Calculated properties

According to DFT (r2SCAN), Ge2 Pd2 Tb1 (space group #139) has a permittivity at 633 nm (ε1) of -4.4 and a permittivity at 633 nm (ε2) of 10.
At the hybrid DFT (HSE06) level, YS2Cl2 (space group P-1) shows a computed least direct gap of 2.49 eV and a computed band gap with spin-orbit coupling of 2.37 eV.
At the r²SCAN+rVV10 level, Mg3 Se2 Te1 (space group #9) shows a rms displacement along one axis at 0 K (Mg) of 0.062 Å, a rms displacement along one axis at 0 K (Te) of 0.043 Å and a rms displacement along one axis at 0 K (Se) of 0.047 Å.
At the DFT (r2SCAN) level, Au6 Mn1 Pt1 (space group #12) shows a field gradient Vzz (Mn) of 0.56 ×10²¹ V/m², a field gradient's asymmetry (Mn) of 0.70, a quadrupole coupling size (Mn) of 4.44 MHz and a highest NQR line (Mn) of 1.24 MHz.